| Compound | Symmetry | Method | Total spin moment per formula unit [μB] |
|---|---|---|---|
| TiFe2Co | F-43m | PBE | 4.9 |
| Fe13Co2 | C2/m | r2SCAN | 37.87 |
| cubic AlCo6Ni16Y6 | Fm-3m, cubic | r2SCAN | 13.39 |
| NpVB4 | P6/mmm | r2SCAN | 0.00 |
| orthorhombic O4VW | Cmmm, orthorhombic | PBE | 2.11 |
| tetragonal CoZr2 | I4/mcm, tetragonal | LDA | 0.00 |
| orthorhombic FeLiNi2O4 | Pmm2, orthorhombic | r²SCAN+U | 0.00 |
| tetragonal MnPd5Sb | P4/mmm, tetragonal | HSE06 | 4.7 |
| MnCoAl5 | Cmcm | PBEsol | 0.00 |
| orthorhombic IrMnNi2O8 | Cmmm, orthorhombic | r2SCAN | 3.98 |